## MgNi2Al (P4/mmm)
DFT (PBEsol) results
density of states N(E) averaged over approximately EF ± 0.2 eV: 0.541 states/eV per atom
avg. Fermi velocity vF: 5.204 10⁵ m/s
Voigt–Reuss–Hill shear modulus: 56.94 GPa
polycrystalline Young's modulus (Hill): 149.6 GPa
elastic stiffness coefficient c11: 252.4 GPa
elastic stiffness coefficient c12: 33.85 GPa

## amorphous AlLaHfOx (Al:La:Hf = 38:32:30)
r²SCAN with HSE06's shift results
remark: a learned potential made the glass
computed Eg (Tauc): 5.662 eV
RI at 633 nm: 1.928

## ZnO(10-10)/ZrH interface
r²SCAN with HSE06 band edges results
remark: this method failed its lab check
electron barrier height: -0.44 eV
hole barrier height: 2.94 eV

## Tl3VO4 (Imm2), electrons
HSE06 + spin-orbit coupling results
peak thermoelectric power factor per relaxation time at 300 K: 23 ×10¹⁰ W/(m K² s)
peak thermoelectric power factor per relaxation time at 600 K: 42 ×10¹⁰ W/(m K² s)
peak thermoelectric power factor per relaxation time at 900 K: 49 ×10¹⁰ W/(m K² s)

## NpTeCl (Pmmn)
r²SCAN+rVV10 results
magnitude of the Np spin magnetic moment with spin-orbit coupling: 3.54 μ_B

## Bi2O5S (P1), n-type conduction
HSE06 + spin-orbit coupling results
Seebeck coefficient (1e+18 cm⁻³ doping, 900 K): -633 μV K⁻¹
Seebeck coefficient (1e+19 cm⁻³ doping, 900 K): -436 μV K⁻¹
Seebeck coefficient (1e+20 cm⁻³ doping, 900 K): -246 μV K⁻¹
Seebeck coefficient (1e+21 cm⁻³ doping, 900 K): -101 μV K⁻¹

## barium magnesium plutonium oxide (Ba4MgPu3O12) (C2/m)
r²SCAN+U results
E_form: -3.2 eV atom⁻¹

## Sc5GeS4 (I4/m)
r2SCAN meta-GGA results
superconducting pairing gap: 0.068 meV
London penetration depth λL: 49 nm
SC coherence length (ξ): 1400 nm
electronic specific heat coefficient γ including electron-phonon enhancement: 14 mJ/(K² mol of formula units)
DOS at EF summed over both spin channels: 0.43 per eV per atom
unscreened plasma frequency: 4.8 eV

## Rh4Ca2GeP3 (P-4m2)
r2SCAN meta-GGA results
ωp: 3.81 eV
root-mean-square Fermi velocity: 5.03 ×10⁵ m/s
product of resistivity and mean free path: 17.8 ×10⁻¹⁶ Ω m²
lowest Drude plasma frequency: 2.20 eV
highest plasma frequency ωp in any direction: 4.40 eV
figure of merit ρλ along the optimal transport axis: 13.3 ×10⁻¹⁶ Ω m²

## yttrium selenide (YSe2) (P2_1/c), (100)-oriented surface, Se-terminated, with Y beneath, from the bulk band edges
HSE06 hybrid DFT results
surface electron affinity χ: 4.9 eV

## tantalum vanadium phosphide (TaV2P6) (C2/m)
r2SCAN meta-GGA results
volume per atom: 14 Å^3/atom

## Cr2AlC(0001) (P6_3/mmc)/Si2CN4(100) (Aea2) interface
r²SCAN+rVV10 results
remark: this method failed a lab check: work of separation
ideal work of separation (W_sep): 2.54 J/m2

## strontium iron rhodium oxide (Sr4FeRh2O9) (P321)
r²SCAN+U results
dNN(Rh–O): 1.98 Å
dNN(Fe–O): 2.05 Å
dNN(Sr–O): 2.41 Å

## K6Na3GaSb4 (P63/mmc), Na vacancy, in the growth that favours it most
r²SCAN+rVV10 with HSE06 band edges results
remark: further charges may be stable
defect formation enthalpy with the Fermi energy at midgap: 0.43 eV

## K2SiH5F (I4mm)
r2SCAN meta-GGA results
dNN(Si–H): 1.58 Å
dNN(Si–F): 1.78 Å
dNN(K–F): 2.76 Å

## InSiSe3(20-1) surface (C2/m), Se-terminated, with Se and In beneath, from the bulk band edges
r²SCAN+rVV10 results
surface electron affinity χ: 4.4 eV